Crystal; Space group; System; Functional; Remark; Magnetic moment [μB/atom]
monoclinic Fr3PuF7 (francium plutonium fluoride); Cm; -; DFT-r2SCAN; -; 0.36
tetragonal Ni5CuP (nickel copper phosphide); P4/mmm; using the Pt5CuP cell parameters; DFT-PBEsol; -; 0.04
CaRh3Si2; P6/mmm; -; DFT-r2SCAN; -; 0.00
tetragonal YNbGe (yttrium niobium germanide); P4/nmm; -; DFT-r2SCAN; -; 0.23
triclinic AgCuCl6 (silver copper chloride); P-1; -; r²SCAN+rVV10; -; 0.00
cubic C4H12Br4FeAs; F-43m; at p = 2 GPa; HSEsol; -; 0.23
hexagonal Y3CoGa3Si2 (yttrium cobalt gallium silicide); P-62m; -; DFT-r2SCAN; -; 0.00
monoclinic TlCuScF6 (thallium copper scandium fluoride); C2; -; DFT-r2SCAN; -; 0.11
orthorhombic NaMnVO4 (sodium manganese vanadium oxide); Cmcm; -; r²SCAN+U; -; 0.00
orthorhombic Ta4Ge (tantalum germanide); Cmmm; -; DFT-r2SCAN; -; 0.00
orthorhombic LiCuCdGeS4; Pna21; -; DFT-r2SCAN; -; 0.00
rhombohedral ScWF6 (scandium tungsten fluoride); R-3; -; r²SCAN+U; -; 0.00
tetragonal Pd9Ni2Se (palladium nickel selenide); P4/mmm; -; DFT-HSE06; doubtful; 0.47
tetragonal Rh-Ir-Pt compound Rh2IrPt9; P4/mmm; -; DFT-r2SCAN; -; 0.15
triclinic Pd2Sc23Ga7O48 (palladium scandium gallium oxide); P1; -; DFT-HSE06; -; 0.00
trigonal Mn-Pd compound Mn5Pd; P-3m1; using the Co5Pd cell parameters; DFT-HSE06; -; 1.70
orthorhombic Co2PtSiGe; Amm2; -; AM05; -; 0.00
tetragonal BaSr2InO (barium strontium indium oxide); P4/mmm; -; r²SCAN+rVV10; -; 0.00
orthorhombic SrCeNi2Ge4 (strontium cerium nickel germanide); Amm2; -; DFT-r2SCAN; -; 0.00
Fe3SnGe; R-3m; spins parallel; DFT-PBEsol; -; 1.13
orthorhombic Sr2Mn2O5 (strontium manganese oxide); Cmmm; -; r²SCAN+U; -; 0.00
orthorhombic CaTm2S4 (calcium thulium sulfide); Pnma; -; DFT-r2SCAN; 4f moments left out; 0.00
rhombohedral Ag3Sn3Se8 (silver tin selenide); R-3m; -; r²SCAN+rVV10; -; 0.05
trigonal Nb-Fe-Ga compound NbFe3Ga2(10-10) surface; P-3m1; d_slab = 7.1 Å; DFT-HSE06; -; 1.09
tetragonal Cu2Mg5NiO8 (copper magnesium nickel oxide); P4/mmm; -; r²SCAN+U; -; 0.00
Cu12OsO4(PO4)3; P1; -; DFT-r2SCAN; the magnetic order is undecided; 0.03
α-Sr2VO4; -; biaxially strained by +2% in the (001) plane; r²SCAN+rVV10; -; 0.14
Zr6Ni7Al16; Fm-3m; -; DFT-r2SCAN; -; 0.00
monoclinic NaEuPS4; P21/m; -; DFT-r2SCAN; -; 1.00
trigonal Mn2Rh2S5 (manganese rhodium sulfide); P3m1; -; r²SCAN+rVV10; -; 0.00
monoclinic U-Co-Al compound U2Co6Al19; C2/m; -; DFT-r2SCAN; -; 0.00
monoclinic Fe3V5O16 (iron vanadium oxide); P2; -; r²SCAN+U; -; 0.12